First-principles data

Calculations on ZnIrTaO6 [P42nm] (at 300 K) with r2SCAN meta-GGA yield a phonon thermal conductivity (κph) of 5.4 W/m-K, a lattice thermal conductivity κl in the absence of isotopic disorder of 5.4 W/m-K, a lattice thermal conductivity including grain-boundary scattering (100 nm grains) of 3.7 W/m-K, a phonon thermal diffusivity of 1.9 mm²/s, an isochoric heat capacity Cv of 2.84 MJ/(m³ K) and an anharmonic phonon line width in % of frequency (heat-capacity-weighted average) of 2.4.
With r2SCAN meta-GGA, we obtain for Sc2AsBi [P63/mmc] (at 1.5 GPa) (remark: without LO-TO splitting) a highest Γ-point phonon frequency of 262 cm⁻¹.
Calculations on silicon aluminum zirconium oxynitride glass (Al/(Si+Al+Zr) = 0.3, Zr/(Si+Al+Zr) = 0.11, N/(N+O) = 0.34) with r2SCAN+rVV10 (remark: a learned potential made the glass) yield a harmonic heat capacity at 100 K of 0.204 kJ/(kg K), a harmonic heat capacity at 150 K of 0.348 kJ/(kg K), a harmonic heat capacity at 200 K of 0.474 kJ/(kg K), a harmonic heat capacity at 250 K of 0.580 kJ/(kg K), a harmonic heat capacity at 300 K of 0.667 kJ/(kg K) and a harmonic heat capacity at 400 K of 0.795 kJ/(kg K).
With r2SCAN+U, we obtain for In2CrWO8 [Cmmm] an electron m* (∥ b) of 20 mₑ and an electron effective mass along a of 22 mₑ.